r2SCAN meta-GGA predicts that LaSc<sub>5</sub>In<sub>3</sub> (P-62m, No. 189) has a volume of the unit cell (18 atoms) of 441.2 Å³.
r2SCAN meta-GGA gives Sc<sub>2</sub>Ni<sub>2</sub>Si (Immm, No. 71) a volume of the unit cell (10 atoms) of 152.7 Å³.
r2SCAN meta-GGA predicts that NdZnSbO (P4/nmm) has a volume of the unit cell (8 atoms) of 166.5 Å³ and a volume per atom of 20.81 Å³.
DFT (PBEsol) gives LaCu<sub>2</sub>Al<sub>3</sub> (P6/mmm, No. 191) a volume of the unit cell (Z = 1) of 103.8 Å³.
r2SCAN meta-GGA gives Co5Ni3B4 (Amm2) a volume of the unit cell of 205.7 Å³, a number of atoms in the cell of 24 and a volume per atom of 8.570 Å³.
r2SCAN meta-GGA predicts that Ba<sub>3</sub>NbO<sub>6</sub> (P1, No. 1) has a volume of the unit cell of 175.0 Å³ and a number of atoms in the cell of 10.
PET-OMat-S+D3(BJ) (machine-learned potential) predicts that ordered Cd<sub>0.4</sub>Hg<sub>0.6</sub>S<sub>0.4</sub>Te<sub>0.6</sub> (Cm, No. 8) has a volume of the unit cell (20 atoms) of 620.7 Å³.
DFT (PBE) predicts that K<sub>4</sub>Ge(P<sub>2</sub>S<sub>6</sub>)<sub>2</sub> (C2/c, No. 15) has a volume of the unit cell of 2418 Å³ and a number of formula units Z of 4.
revPBE+D3 predicts that S (P3<sub>1</sub>21, No. 152) has a volume of the unit cell (3 atoms) of 78.37 Å³.
DFT (PBEsol) gives CdZn7S4Se4 (P3m1) a volume of the unit cell of 342.2 Å³, a number of formula units Z of 1 and a volume per atom of 21.39 Å³.
r2SCAN meta-GGA predicts that CaGeTe<sub>2</sub> (Fd-3m, No. 227) has a volume of the unit cell (64 atoms) of 1920 Å³.
DFT-LDA predicts that Li2ZnBr4 (I-4) has a volume of the unit cell (Z = 2) of 343.1 Å³ and a volume per atom of 24.50 Å³.
DFT (PBEsol) gives CaPd<sub>2</sub>NiGa<sub>4</sub> (R-3m, No. 166) a volume of the unit cell (hexagonal axes) of 399.7 Å³ and a number of atoms in the cell of 24.
r2SCAN meta-GGA gives Fe<sub>2</sub>CoNiPt<sub>2</sub> (Fdd2, No. 43) a volume of the unit cell of 620.2 Å³, a number of formula units Z of 8 and a volume per atom of 12.92 Å³.
r²SCAN+rVV10 predicts that LiInS<sub>2</sub> (R-3m, No. 166) has a volume of the unit cell (hexagonal axes) of 222.4 Å³ and a number of atoms in the cell of 12.
r²SCAN+rVV10 gives hcp Zr a volume of the unit cell of 46.54 Å³ and a number of atoms in the cell of 2.